Calculated properties

Calculations on LiAlSbS4 (space group Imma) with r²SCAN yield a distance to the convex hull of 70 meV per atom, a cohesive energy of the solid of 3.67 eV atom⁻¹, a DOS at the Fermi level of 0.24 per eV per atom, an unrenormalized Sommerfeld coefficient γ_0 of 3.99 mJ/(mol K²), a mass density of 3.33 g/cm³ and a heat of formation with spin-orbit effects included of -0.878 eV atom⁻¹.
Calculations on silver gold germanide (Ag3Au4Ge) (space group I4/mmm) with r²SCAN yield a distance to the convex hull of 84 meV per atom, a cohesive energy of the solid of 3.25 eV atom⁻¹, a DOS at the Fermi level of 0.27 per eV per atom, an unrenormalized Sommerfeld coefficient γ_0 of 5.04 mJ/(mol K²), a mass density of 14.07 g/cm³ and a heat of formation with spin-orbit effects included of 0.025 eV atom⁻¹.
Calculations on Ti5Au2Al (space group I4/mmm) with r²SCAN yield a distance to the convex hull of 78 meV per atom, a cohesive energy of the solid of 4.61 eV atom⁻¹, a DOS at the Fermi level of 0.49 per eV per atom, an unrenormalized Sommerfeld coefficient γ_0 of 9.28 mJ/(mol K²), a mass density of 8.17 g/cm³ and a heat of formation with spin-orbit effects included of -0.392 eV atom⁻¹.
Calculations on Mn3Ni3As2P (space group P-62m) with r²SCAN yield a distance to the convex hull of 15 meV per atom, a cohesive energy of the solid of 4.12 eV atom⁻¹, a DOS at the Fermi level of 0.37 per eV per atom, an unrenormalized Sommerfeld coefficient γ_0 of 7.83 mJ/(mol K²) and a mass density of 7.35 g/cm³.
With r²SCAN, we obtain for intermetallic ZrBe5 (space group P6/mmm) a distance to the convex hull of 0.0 meV per atom, a cohesive energy of the solid of 4.38 eV atom⁻¹, a DOS at the Fermi level of 0.27 per eV per atom, an unrenormalized Sommerfeld coefficient γ_0 of 3.78 mJ/(mol K²) and a mass density of 3.63 g/cm³. In experiments on it, the density is 3.598 g/cm³ (X-ray density).
Calculations on intermetallic LaCu2Sn (space group Pmmn) with r²SCAN yield a distance to the convex hull of 91 meV per atom, a cohesive energy of the solid of 4.16 eV atom⁻¹, a DOS at the Fermi level of 0.43 per eV per atom, an unrenormalized Sommerfeld coefficient γ_0 of 4.08 mJ/(mol K²), a mass density of 7.60 g/cm³ and a heat of formation with spin-orbit effects included of -0.410 eV atom⁻¹.
Calculations on intermetallic CrPdPt2 (space group P4/mmm) with r²SCAN yield a distance to the convex hull of 24 meV per atom, a cohesive energy of the solid of 5.02 eV atom⁻¹, a DOS at the Fermi level of 1.22 per eV per atom, an unrenormalized Sommerfeld coefficient γ_0 of 11.52 mJ/(mol K²), a mass density of 15.35 g/cm³ and a heat of formation with spin-orbit effects included of -0.279 eV atom⁻¹.
With r²SCAN, we obtain for scandium silver silicide (ScAgSi) (space group P2_1/m) a distance to the convex hull of 22 meV per atom, a cohesive energy of the solid of 4.41 eV atom⁻¹, a DOS at the Fermi level of 0.10 per eV per atom, an unrenormalized Sommerfeld coefficient γ_0 of 0.75 mJ/(mol K²) and a mass density of 5.67 g/cm³.
With r²SCAN, we obtain for Cu3PS4 (space group P-43m) a distance to the convex hull of 40 meV per atom, a cohesive energy of the solid of 3.69 eV atom⁻¹, a DOS at the Fermi level of 0.019 per eV per atom, an unrenormalized Sommerfeld coefficient γ_0 of 0.40 mJ/(mol K²) and a mass density of 4.23 g/cm³.
With r2SCAN+rVV10, we obtain for BiAsSe (space group C2/m) a distance to the convex hull of 86 meV per atom, a cohesive energy of the solid of 2.94 eV atom⁻¹, a DOS at the Fermi level of 0.011 per eV per atom, an unrenormalized Sommerfeld coefficient γ_0 of 0.09 mJ/(mol K²), a mass density of 7.30 g/cm³ and a heat of formation with spin-orbit effects included of -0.115 eV atom⁻¹.
With r2SCAN+U, we obtain for lanthanum nickel rhodium oxide (La2NiRhO6) (space group C2/m) a distance to the convex hull of 10 meV per atom, a DOS at the Fermi level of 0.08 per eV per atom, an unrenormalized Sommerfeld coefficient γ_0 of 1.8 mJ/(mol K²) and a mass density of 7.27 g/cm³.
Calculations on yttrium iron gallium carbide (Y2FeGaC) (space group P4/mmm) with r²SCAN yield a distance to the convex hull of 30 meV per atom, a cohesive energy of the solid of 5.14 eV atom⁻¹, a DOS at the Fermi level of 0.42 per eV per atom, an unrenormalized Sommerfeld coefficient γ_0 of 4.90 mJ/(mol K²) and a mass density of 5.62 g/cm³.
With r²SCAN, we obtain for intermetallic BaSrCa4 (space group F-43m) a distance to the convex hull of 0.0 meV per atom, a cohesive energy of the solid of 2.04 eV atom⁻¹, a DOS at the Fermi level of 0.38 per eV per atom, an unrenormalized Sommerfeld coefficient γ_0 of 5.34 mJ/(mol K²) and a mass density of 2.08 g/cm³.
Calculations on intermetallic Zr2CoAl8 (space group P4/mmm) with r²SCAN yield a distance to the convex hull of 3 meV per atom, a cohesive energy of the solid of 4.58 eV atom⁻¹, a DOS at the Fermi level of 0.27 per eV per atom, an unrenormalized Sommerfeld coefficient γ_0 of 7.2 mJ/(mol K²) and a mass density of 4.22 g/cm³.
With r²SCAN, we obtain for intermetallic LaGa2 (space group I4_1/amd) a distance to the convex hull of 23 meV per atom, a cohesive energy of the solid of 4.00 eV atom⁻¹, a DOS at the Fermi level of 0.57 per eV per atom, an unrenormalized Sommerfeld coefficient γ_0 of 4.05 mJ/(mol K²) and a mass density of 6.48 g/cm³. Experimentally, LaGa2 (P6/mmm) has a Sommerfeld coefficient of 5.1 mJ/(mol K²) (specific heat).
With r²SCAN, we obtain for MgCo6As3P (space group P-6m2) a distance to the convex hull of 42 meV per atom, a cohesive energy of the solid of 4.11 eV atom⁻¹, a DOS at the Fermi level of 0.31 per eV per atom, an unrenormalized Sommerfeld coefficient γ_0 of 8.1 mJ/(mol K²) and a mass density of 7.76 g/cm³.
Calculations on Zr12ZnAl3 (space group P4/mmm) with r²SCAN yield a distance to the convex hull of 6 meV per atom, a cohesive energy of the solid of 5.30 eV atom⁻¹, a DOS at the Fermi level of 0.80 per eV per atom, an unrenormalized Sommerfeld coefficient γ_0 of 30.2 mJ/(mol K²) and a mass density of 6.18 g/cm³.
Calculations on sodium neptunium fluoride (NaNp2F8) (space group P-1) with r2SCAN+U yield a distance to the convex hull of 40 meV per atom, a DOS at the Fermi level of 0.71 per eV per atom, an unrenormalized Sommerfeld coefficient γ_0 of 18.5 mJ/(mol K²), a mass density of 6.94 g/cm³ and a total DOS at the Fermi energy calculated with SOC of 0.78 per eV per atom.
Calculations on Ba2Sn2Bi (space group Cmmm) with r2SCAN+rVV10 yield a distance to the convex hull of 36 meV per atom, a cohesive energy of the solid of 3.63 eV atom⁻¹, a DOS at the Fermi level of 0.32 per eV per atom, an unrenormalized Sommerfeld coefficient γ_0 of 3.70 mJ/(mol K²), a mass density of 6.62 g/cm³ and a heat of formation with spin-orbit effects included of -0.845 eV atom⁻¹.
Calculations on intermetallic MnZn5 (space group Amm2) with r²SCAN yield a distance to the convex hull of 35 meV per atom, a cohesive energy of the solid of 1.80 eV atom⁻¹, a DOS at the Fermi level of 0.39 per eV per atom, an unrenormalized Sommerfeld coefficient γ_0 of 5.46 mJ/(mol K²) and a mass density of 7.49 g/cm³.
Calculations on scandium hafnium zirconium phosphide (Sc2HfZrP4) (space group P2/m) with r²SCAN yield a distance to the convex hull of 11 meV per atom, a cohesive energy of the solid of 5.81 eV atom⁻¹, a DOS at the Fermi level of 0.37 per eV per atom, an unrenormalized Sommerfeld coefficient γ_0 of 6.88 mJ/(mol K²), a mass density of 5.45 g/cm³ and a heat of formation with spin-orbit effects included of -1.602 eV atom⁻¹.
Calculations on intermetallic Sr2In3Sn2 (space group C2/m) with r²SCAN yield a distance to the convex hull of 43 meV per atom, a cohesive energy of the solid of 2.98 eV atom⁻¹, a DOS at the Fermi level of 0.28 per eV per atom, an unrenormalized Sommerfeld coefficient γ_0 of 4.62 mJ/(mol K²), a mass density of 5.98 g/cm³ and a heat of formation with spin-orbit effects included of -0.509 eV atom⁻¹.
With r²SCAN, we obtain for strontium cobalt gallium nitride (SrCo2GaN) (space group Cmcm) a distance to the convex hull of 105 meV per atom, a cohesive energy of the solid of 4.12 eV atom⁻¹, a DOS at the Fermi level of 0.58 per eV per atom, an unrenormalized Sommerfeld coefficient γ_0 of 6.80 mJ/(mol K²) and a mass density of 6.43 g/cm³.
Calculations on francium palladium phosphide (Fr2PdP) (space group Amm2) with r2SCAN+rVV10 yield a distance to the convex hull of 13 meV per atom, a DOS at the Fermi level of 0.38 per eV per atom, an unrenormalized Sommerfeld coefficient γ_0 of 3.52 mJ/(mol K²), a mass density of 6.80 g/cm³ and a heat of formation with spin-orbit effects included of -0.401 eV atom⁻¹.
With r²SCAN, we obtain for intermetallic Ta5WRu4 (space group P4/mmm) a distance to the convex hull of 56 meV per atom, a cohesive energy of the solid of 7.63 eV atom⁻¹, a DOS at the Fermi level of 0.75 per eV per atom, an unrenormalized Sommerfeld coefficient γ_0 of 17.6 mJ/(mol K²), a mass density of 15.53 g/cm³ and a heat of formation with spin-orbit effects included of -0.340 eV atom⁻¹.
Calculations on HfTiMoRh (space group P4mm) with r²SCAN yield a distance to the convex hull of 46 meV per atom, a cohesive energy of the solid of 6.05 eV atom⁻¹, a DOS at the Fermi level of 0.78 per eV per atom, an unrenormalized Sommerfeld coefficient γ_0 of 7.36 mJ/(mol K²), a mass density of 10.75 g/cm³ and a heat of formation with spin-orbit effects included of -0.522 eV atom⁻¹.
Calculations on Sr3Ag2In4 (space group C2/m) with r²SCAN yield a distance to the convex hull of 8 meV per atom, a cohesive energy of the solid of 2.81 eV atom⁻¹, a DOS at the Fermi level of 0.45 per eV per atom, an unrenormalized Sommerfeld coefficient γ_0 of 9.54 mJ/(mol K²) and a mass density of 6.06 g/cm³.
With r²SCAN, we obtain for ordered Sr4.5Ca0.5Si3 (space group I4/m) a distance to the convex hull of 7 meV per atom, a cohesive energy of the solid of 3.38 eV atom⁻¹, a DOS at the Fermi level of 0.21 per eV per atom, an unrenormalized Sommerfeld coefficient γ_0 of 4.08 mJ/(mol K²) and a mass density of 3.25 g/cm³.
Calculations on intermetallic BaMg6Sn2 (space group P4/mmm) with r²SCAN yield a distance to the convex hull of 28 meV per atom, a cohesive energy of the solid of 2.39 eV atom⁻¹, a DOS at the Fermi level of 0.26 per eV per atom, an unrenormalized Sommerfeld coefficient γ_0 of 5.49 mJ/(mol K²), a mass density of 3.61 g/cm³ and a heat of formation with spin-orbit effects included of -0.296 eV atom⁻¹.
With r²SCAN, we obtain for intermetallic Lu5Ir3 (space group P6_3/mcm) a distance to the convex hull of 39 meV per atom, a cohesive energy of the solid of 6.27 eV atom⁻¹, a DOS at the Fermi level of 0.45 per eV per atom, an unrenormalized Sommerfeld coefficient γ_0 of 8.48 mJ/(mol K²), a mass density of 13.97 g/cm³ and a heat of formation with spin-orbit effects included of -0.876 eV atom⁻¹.
With r²SCAN, we obtain for thallium americium fluoride (TlAm2F8) (space group C2/m) a distance to the convex hull of 9 meV per atom, a cohesive energy of the solid of 4.72 eV atom⁻¹, a DOS at the Fermi level of 0.70 per eV per atom, an unrenormalized Sommerfeld coefficient γ_0 of 18.1 mJ/(mol K²), a mass density of 8.12 g/cm³ and a heat of formation with spin-orbit effects included of -3.509 eV atom⁻¹.
Calculations on yttrium iron gallium boride (YFe2Ga2B) (space group P4/mmm) with r²SCAN yield a distance to the convex hull of 123 meV per atom, a cohesive energy of the solid of 4.61 eV atom⁻¹, a DOS at the Fermi level of 0.39 per eV per atom, an unrenormalized Sommerfeld coefficient γ_0 of 5.58 mJ/(mol K²) and a mass density of 6.66 g/cm³.